First-principles data

| Compound | Space group | Functional | Remark | Result |
|---|---|---|---|---|
| hexagonal delafossite YCuO2 | - | PBEsol | - | unit cell volume 120.5 Å³; number of atoms in the cell 8 |
| LiNbO3-type InFeO3 | R3c | r²SCAN | not the ground state | cell volume V (hexagonal axes) 344.1 Å³; number of atoms in the cell 30 |